With HSE, we obtain for a nitrogen-on-oxygen antisite (NO) in non-crystalline Si0.4N0.4O0.2 (avg. over sites, E_F = 0 at the VBM, N2 and O2 molecule references) (remark: this method failed its lab check in oxides; a learned potential made the glass) a formation energy for q = +1 of 4.38 eV, a formation energy for q = 0 of 4.99 eV and a formation energy for q = -1 of 6.42 eV.